Q: What does GFN1-xTB (tight binding) give for CaZnGa$_{4}$O$_{8}$ (F-43m, no. 216)?
A: The unit cell volume (56 atoms) is 642.5 Å³.

Task: estimate the DFT (r2SCAN) result for LiNaPb$_{2}$Br$_{5}$Cl (P1, no. 1).
Answer: unit cell volume 306.2 Å³ and number of formula units Z 1

Q: What does PET-OMat-S (machine-learned potential) give for ScCr$_{3}$W$_{2}$ (Cm, no. 8)?
A: The volume of the conventional unit cell is 173.8 Å³ and the number of atoms in the cell is 12.

Task: estimate the SOGGA result for ZnFeIr$_{2}$ (Fm-3m, no. 225).
Answer: unit cell volume (Z = 4) 210.1 Å³

Task: estimate the DFT (PBEsol) result for Mn$_{2}$Fe$_{4}$Al$_{3}$In$_{3}$ (I4/mmm, no. 139) (remark: doubtful: it relaxed to a cell whose proportions differ from the given one's by over 8%).
Answer: cell volume 336.4 Å³, number of formula units Z 2 and volume per atom 14.02 Å³

Q: What does hybrid DFT (HSE06) give for Ga$_{5}$SbAs$_{2}$Se$_{3}$ (Pmm2, no. 25)?
A: The conventional cell volume (11 atoms) is 279.7 Å³.

Q: What does DFT (r2SCAN) give for YSc$_{2}$ (R-3m, no. 166)?
A: The unit-cell volume (hexagonal axes, 9 atoms) is 248.3 Å³.

Q: What does DFT (r2SCAN) give for Sr$_{2}$GaBiO$_{6}$ (C2/m, no. 12)?
A: The conventional cell volume is 260.6 Å³ and the number of atoms in the cell is 20.